DFT results

r2SCAN+U predicts that La2MnSnO6 [R-3, no. 148] has a mass density of 6.74 g/cm³. MS-B86bl predicts that Ti3PtO [Pm-3m, no. 221] (remark: doubtful) has a net magnetization of 0.2 μB per atom. HSE06 hybrid DFT gives inverse perovskite Yb3SnO a calculated E_gap with SO coupling of 0.00 eV. r2SCAN+rVV10 predicts that Cu2CrS4 [I-42m, no. 121] (at a temperature of 300 K) has a median group speed of heat-carrying modes in the direction of poorest heat conduction of 1.4 km s⁻¹ and a median heat-carrier lifetime in the least thermally conductive direction of 41 ps. r2SCAN+rVV10 gives Cs4PbCl6 [R-3c, no. 167] a valence-band separation Ev1 − Ev2 of 0.00 eV. PBEsol+DMFT gives Ti2Pt [I4/mmm] a largest paramagnetic-state d-shell local moment at long times of 0.071 μ_B, a largest unscreened (instantaneous) d-shell local moment of 1.631 μ_B and a quasiparticle mass renormalisation of 1.134. HSE06 + spin-orbit coupling predicts that valence-band holes in CuCdAlS3 [Cm, no. 8] has an absolute Seebeck coefficient S(T = 900 K) at doping level N = 1e+18 cm⁻³ of 696 uV/K, an absolute Seebeck coefficient S(T = 900 K) at doping level N = 1e+19 cm⁻³ of 497 uV/K, an absolute Seebeck coefficient S(T = 900 K) at doping level N = 1e+20 cm⁻³ of 299 uV/K and an absolute Seebeck coefficient S(T = 900 K) at doping level N = 1e+21 cm⁻³ of 110 uV/K. r2SCAN+rVV10 gives Ca5MnSe6 [C2/m] (at 600 K) a lattice contribution to the thermal conductivity along a within one grain of size 100 nm of 1.6 W/(m·K), a lattice thermal conductivity κL of an individual 100 nm crystallite along the b axis of 1.6 W/(m·K) and a lattice thermal conductivity along the c axis within a single 100 nm grain of 1.7 W/(m·K). r2SCAN+rVV10 predicts that Tl2Pb3HgCl8 [R3m, no. 160] has a principal EFG component Vzz at the Pb site of -10.0 ×10²¹ V/m² and a Pb-site field-gradient asymmetry parameter of 0.70. HSE06 hybrid DFT predicts that Li4Ni3Mn5O16 [P2/m, no. 10] has an average volume per atom of 10 Å3/atom. r2SCAN meta-GGA predicts that GeIrO4 [Cmmm, no. 65] has an Ir-site μ_spin magnitude (incl. SOC) of 0.28 μ_B. DFT (PBEsol) gives Cu3IrGa8 [Pm-3m, no. 221] a G_Hill of 31.19 GPa, a VRH Young's modulus of 84.79 GPa, an elastic stiffness constant C11 of 128.6 GPa, an elastic stiffness constant C12 of 86.13 GPa, an elastic stiffness constant C44 of 40.37 GPa and a Hill-averaged Poisson ratio of 0.359.